Q: What does RPBE give for the (10-11) surface plane of AlCFe3 (No. 166)?
A: The RPBE adsorption energy of N is -0.68 eV.

Task: estimate the RPBE result for the (100) surface plane of Mo3Zn (No. 223) (slab: large).
Answer: RPBE adsorption energy of N -1.58 eV, RPBE adsorption energy of O -1.48 eV and RPBE adsorption energy of N relative to that of O -0.10 eV